Crystal & Space group & Method & Yttrium electric field gradient (V_zz) [×10²¹ V/m²] & EFG asymmetry (Y) & Aluminum electric field gradient (V_zz) [×10²¹ V/m²] & EFG asymmetry (Al) & Absolute value of the nuclear quadrupole coupling constant of aluminum [MHz] & Position of the highest-frequency peak in the aluminum NQR spectrum [MHz] \\
\hline
YPt5Al & P4/mmm & r2SCAN & -2.09 & 0.00 & 0.09 & 0.00 & 0.318 & 0.096 \\